DFT (LDA) predicts that NaClF2 [P63/mmc] has a unit-cell volume of 124.4 Å³, a number of atoms in the cell of 8 and a volume per atom of 15.55 Å³.

r2SCAN+rVV10 gives triclinic Y2SiO4(CN2) [P-1] a unit-cell volume of 240.8 Å³ and a number of formula units Z of 2.

rev-vdW-DF2 gives hcp tin a unit-cell volume of 54.63 Å³, a number of atoms in the cell of 2 and a volume per atom of 27.31 Å³.

AM05 predicts that tetragonal La2O2ClI [P4mm] has a unit-cell volume of 138.0 Å³ and a number of formula units Z of 1.